Calculated properties

When Pt$_9$AgGa$_2$ intermetallic (P4/mmm, tetragonal) is calculated with r²SCAN, the volume is 15.2 Å³/atom.
When NbPd3Au5 (Imm2) is calculated with MACE-MPA-0 (machine-learned potential), the volume is 17.0 Å³/atom.
We ran r2SCAN+rVV10 on Ca$_2$Zr$_2$BiSb (calcium zirconium bismuth antimonide) (P4mm, tetragonal) and found that its volume is 27.0 Å³/atom.
We ran r²SCAN on Ca$_6$PdIn$_3$ intermetallic (P2$_1$/m, monoclinic) and found that its volume is 28.9 Å³/atom.